Calculated properties

Formula & Symmetry & Case & Method & Remark & Result \\
\hline
Sn4Ge7Si & P3m1, No. 156 & -2% biaxial strain in the (0001) plane & r2SCAN meta-GGA & - & strain normal to the (0001) plane 0.882 % \\
Cr4Ti5Si3O20 & P1 & - & r2SCAN+U & not an altermagnet & spin polarisation of a current along its best direction 0.00 %; largest altermagnetic splitting 0.00 eV; mean altermagnetic splitting 0.000 eV \\